Calculated properties

[r2SCAN] Nb₂O₇Sr₃ (space group I4/mmm, No. 139): dω/dP of the highest-frequency phonon = 9.2 cm-1/GPa, mode Grüneisen parameter γ of the highest optical phonon = 2.34, minimum mode Grüneisen parameter γ_min (ω ≥ 50 cm-1) = 0.33, elastic bulk modulus = 157 GPa
[r2SCAN] double perovskite Ba₂InO₆Sb: dω/dP of the highest-frequency phonon = 8.1 cm-1/GPa, mode Grüneisen parameter γ of the highest optical phonon = 1.61, minimum mode Grüneisen parameter γ_min (ω ≥ 50 cm-1) = 0.81, elastic bulk modulus = 149 GPa